DFT (r2SCAN) predicts that Hg4OF6 in P63mc has an rms displacement of Hg along c at 298 K of 0.111 Å, a Hg RMS displacement ⊥ c at 298 K of 0.122 Å, an rms displacement of O along c at 298 K of 0.098 Å, an O RMS displacement ⊥ c at 298 K of 0.102 Å, an rms displacement of F along c at 298 K of 0.146 Å and a F RMS displacement ⊥ c at 298 K of 0.142 Å. r2SCAN+rVV10 predicts that trigonal Ca2Cl9Cs3Mg in P-3m1, #164 has an rms displacement of Cl along c at 298 K of 0.155 Å and a Cl RMS displacement ⊥ c at 298 K of 0.155 Å. DFT (r2SCAN) predicts that Cu2Al6O5(BO3)4 in Cm has a B a-axis RMS displacement at 298 K of 0.071 Å, a root-mean-square displacement of boron atoms along b at 298 K of 0.065 Å, an rms displacement of B along c at 298 K of 0.071 Å, an O a-axis RMS displacement at 298 K of 0.080 Å, a root-mean-square displacement of oxygen atoms along b at 298 K of 0.069 Å and an rms displacement of O along c at 298 K of 0.079 Å. r2SCAN+rVV10 predicts that monoclinic CrSe4Te in P2/m, #10 has a Se a-axis RMS displacement at 298 K of 0.108 Å, a root-mean-square displacement of selenium atoms along b at 298 K of 0.093 Å and an rms displacement of Se along c at 298 K of 0.099 Å. r2SCAN+rVV10 predicts that trigonal Ag2As2BaSr in P-3m1, #164 has an rms displacement of As along c at 298 K of 0.126 Å and an As RMS displacement ⊥ c at 298 K of 0.085 Å. DFT (r2SCAN) predicts that diaspore (AlHO2) in Pnma, #62 has a H a-axis RMS displacement at 298 K of 0.134 Å, a root-mean-square displacement of hydrogen atoms along b at 298 K of 0.135 Å and an rms displacement of H along c at 298 K of 0.096 Å. DFT (r2SCAN) predicts that hexagonal LaMgPd in P-62m, #189 has an rms displacement of La along c at 298 K of 0.106 Å, a La RMS displacement ⊥ c at 298 K of 0.109 Å, an rms displacement of Mg along c at 298 K of 0.119 Å, a Mg RMS displacement ⊥ c at 298 K of 0.113 Å, an rms displacement of Pd along c at 298 K of 0.111 Å and a Pd RMS displacement ⊥ c at 298 K of 0.130 Å. r2SCAN+rVV10 predicts that tetragonal ordered SrSe0.8S0.2 in I4/mmm, #139 has an rms displacement of Sr along c at 298 K of 0.095 Å, a Sr RMS displacement ⊥ c at 298 K of 0.095 Å, an rms displacement of Se along c at 298 K of 0.094 Å, a Se RMS displacement ⊥ c at 298 K of 0.093 Å, an rms displacement of S along c at 298 K of 0.093 Å and a S RMS displacement ⊥ c at 298 K of 0.101 Å. DFT (r2SCAN) predicts that trigonal Li14N6O3P2 in P-3, #147 has an rms displacement of N along c at 298 K of 0.075 Å and a N RMS displacement ⊥ c at 298 K of 0.069 Å. DFT (r2SCAN) gives orthorhombic ordered W0.75Mo0.25 in Immm, #71 a W a-axis RMS displacement at 298 K of 0.046 Å, a root-mean-square displacement of tungsten atoms along b at 298 K of 0.046 Å, an rms displacement of W along c at 298 K of 0.047 Å, a Mo a-axis RMS displacement at 298 K of 0.047 Å, a root-mean-square displacement of molybdenum atoms along b at 298 K of 0.048 Å and an rms displacement of Mo along c at 298 K of 0.048 Å. DFT (r2SCAN) predicts that orthorhombic AlS3Y in Pnma, #62 has a S a-axis RMS displacement at 298 K of 0.084 Å, a root-mean-square displacement of sulfur atoms along b at 298 K of 0.087 Å and an rms displacement of S along c at 298 K of 0.086 Å. DFT (r2SCAN) predicts that Ba2Zr7O16 in R-3 has an rms displacement of Ba along c at 298 K of 0.065 Å, a Ba RMS displacement ⊥ c at 298 K of 0.071 Å, an rms displacement of Zr along c at 298 K of 0.055 Å, a Zr RMS displacement ⊥ c at 298 K of 0.060 Å, an rms displacement of O along c at 298 K of 0.072 Å and an O RMS displacement ⊥ c at 298 K of 0.075 Å. DFT (r2SCAN) gives monoclinic AgO6PtTe in C2/c, #15 an Ag a-axis RMS displacement at 298 K of 0.090 Å, a root-mean-square displacement of silver atoms along b at 298 K of 0.071 Å, an rms displacement of Ag along c at 298 K of 0.086 Å, a Pt a-axis RMS displacement at 298 K of 0.058 Å, a root-mean-square displacement of platinum atoms along b at 298 K of 0.057 Å and an rms displacement of Pt along c at 298 K of 0.078 Å. r2SCAN+rVV10 gives C4H14F2N2O10P2U2 in P-1 a U a-axis RMS displacement at 298 K of 0.121 Å, a root-mean-square displacement of uranium atoms along b at 298 K of 0.092 Å, an rms displacement of U along c at 298 K of 0.126 Å, a C a-axis RMS displacement at 298 K of 0.152 Å, a root-mean-square displacement of carbon atoms along b at 298 K of 0.149 Å and an rms displacement of C along c at 298 K of 0.149 Å. r2SCAN+U predicts that Ca2CoTiO6 in P21/c has a Ca a-axis RMS displacement at 298 K of 0.079 Å, a root-mean-square displacement of calcium atoms along b at 298 K of 0.082 Å, an rms displacement of Ca along c at 298 K of 0.079 Å, a Co a-axis RMS displacement at 298 K of 0.049 Å, a root-mean-square displacement of cobalt atoms along b at 298 K of 0.050 Å and an rms displacement of Co along c at 298 K of 0.049 Å. r2SCAN+rVV10 gives orthorhombic As3OSr3Ta in Pnma, #62 an As a-axis RMS displacement at 298 K of 0.103 Å, a root-mean-square displacement of arsenic atoms along b at 298 K of 0.100 Å, an rms displacement of As along c at 298 K of 0.103 Å, an O a-axis RMS displacement at 298 K of 0.087 Å, a root-mean-square displacement of oxygen atoms along b at 298 K of 0.098 Å and an rms displacement of O along c at 298 K of 0.102 Å. r2SCAN+U predicts that monoclinic CeI4Sr in C2/c, #15 has an I a-axis RMS displacement at 298 K of 0.135 Å, a root-mean-square displacement of iodine atoms along b at 298 K of 0.137 Å and an rms displacement of I along c at 298 K of 0.138 Å. r2SCAN+U gives monoclinic Ca5FeO6 in C2/m, #12 a Ca a-axis RMS displacement at 298 K of 0.070 Å, a root-mean-square displacement of calcium atoms along b at 298 K of 0.071 Å, an rms displacement of Ca along c at 298 K of 0.070 Å, a Fe a-axis RMS displacement at 298 K of 0.082 Å, a root-mean-square displacement of iron atoms along b at 298 K of 0.091 Å and an rms displacement of Fe along c at 298 K of 0.081 Å. DFT (r2SCAN) gives monoclinic LiO2Y an O a-axis RMS displacement at 298 K of 0.083 Å, a root-mean-square displacement of oxygen atoms along b at 298 K of 0.079 Å and an rms displacement of O along c at 298 K of 0.088 Å. r2SCAN+rVV10 gives tetragonal CsKP2Yb2 in P4mm, #99 an rms displacement of P along c at 298 K of 0.132 Å and a P RMS displacement ⊥ c at 298 K of 0.120 Å. DFT (r2SCAN) predicts that orthorhombic Ba2BiO6V in Cmc21, #36 has a Ba a-axis RMS displacement at 298 K of 0.114 Å, a root-mean-square displacement of barium atoms along b at 298 K of 0.132 Å, an rms displacement of Ba along c at 298 K of 0.110 Å, a Bi a-axis RMS displacement at 298 K of 0.110 Å, a root-mean-square displacement of bismuth atoms along b at 298 K of 0.103 Å and an rms displacement of Bi along c at 298 K of 0.091 Å. r2SCAN+U predicts that monoclinic B4CeClH2O8 in Cc, #9 has a Cl a-axis RMS displacement at 298 K of 0.112 Å, a root-mean-square displacement of chlorine atoms along b at 298 K of 0.122 Å and an rms displacement of Cl along c at 298 K of 0.093 Å. DFT (r2SCAN) predicts that orthorhombic Au4CdK2S4 in Ibam, #72 has a K a-axis RMS displacement at 298 K of 0.169 Å, a root-mean-square displacement of potassium atoms along b at 298 K of 0.173 Å, an rms displacement of K along c at 298 K of 0.178 Å, a Cd a-axis RMS displacement at 298 K of 0.148 Å, a root-mean-square displacement of cadmium atoms along b at 298 K of 0.195 Å and an rms displacement of Cd along c at 298 K of 0.132 Å. DFT (r2SCAN) gives hexagonal CuLaO2 in P63/mmc, #194 an rms displacement of La along c at 298 K of 0.121 Å, a La RMS displacement ⊥ c at 298 K of 0.074 Å, an rms displacement of Cu along c at 298 K of 0.085 Å, a Cu RMS displacement ⊥ c at 298 K of 0.126 Å, an rms displacement of O along c at 298 K of 0.090 Å and an O RMS displacement ⊥ c at 298 K of 0.103 Å. r2SCAN+rVV10 gives orthorhombic SbScTe3 in Pnma, #62 a Te a-axis RMS displacement at 298 K of 0.136 Å, a root-mean-square displacement of tellurium atoms along b at 298 K of 0.105 Å and an rms displacement of Te along c at 298 K of 0.124 Å. r2SCAN+U predicts that monoclinic As2CoO7Sr in P21/c, #14 has an As a-axis RMS displacement at 298 K of 0.074 Å, a root-mean-square displacement of arsenic atoms along b at 298 K of 0.079 Å, an rms displacement of As along c at 298 K of 0.076 Å, an O a-axis RMS displacement at 298 K of 0.102 Å, a root-mean-square displacement of oxygen atoms along b at 298 K of 0.102 Å and an rms displacement of O along c at 298 K of 0.100 Å. r2SCAN+rVV10 gives monoclinic NSbSr2Zn in P21/m, #11 a Sr a-axis RMS displacement at 298 K of 0.095 Å, a root-mean-square displacement of strontium atoms along b at 298 K of 0.097 Å, an rms displacement of Sr along c at 298 K of 0.094 Å, a Zn a-axis RMS displacement at 298 K of 0.087 Å, a root-mean-square displacement of zinc atoms along b at 298 K of 0.092 Å and an rms displacement of Zn along c at 298 K of 0.116 Å. DFT (r2SCAN) gives famatinite-type AsCu3Se4 an rms displacement of Cu along c at 298 K of 0.129 Å, a Cu RMS displacement ⊥ c at 298 K of 0.127 Å, an rms displacement of As along c at 298 K of 0.094 Å, an As RMS displacement ⊥ c at 298 K of 0.096 Å, an rms displacement of Se along c at 298 K of 0.105 Å and a Se RMS displacement ⊥ c at 298 K of 0.105 Å. DFT (r2SCAN) gives tetragonal F2Pd an rms displacement of Pd along c at 298 K of 0.079 Å, a Pd RMS displacement ⊥ c at 298 K of 0.086 Å, an rms displacement of F along c at 298 K of 0.102 Å and a F RMS displacement ⊥ c at 298 K of 0.131 Å. DFT (r2SCAN) predicts that trigonal CsK2O8P2Yb in P-3m1, #164 has an rms displacement of P along c at 298 K of 0.084 Å, a P RMS displacement ⊥ c at 298 K of 0.072 Å, an rms displacement of O along c at 298 K of 0.136 Å and an O RMS displacement ⊥ c at 298 K of 0.124 Å. DFT (r2SCAN) predicts that trigonal AlIrO6Sc in P-31c, #163 has an rms displacement of O along c at 298 K of 0.073 Å and an O RMS displacement ⊥ c at 298 K of 0.068 Å. DFT (r2SCAN) predicts that LiInF4 in Pbcn has a Li a-axis RMS displacement at 298 K of 0.123 Å, a root-mean-square displacement of lithium atoms along b at 298 K of 0.116 Å, an rms displacement of Li along c at 298 K of 0.112 Å, an In a-axis RMS displacement at 298 K of 0.074 Å, a root-mean-square displacement of indium atoms along b at 298 K of 0.083 Å and an rms displacement of In along c at 298 K of 0.078 Å.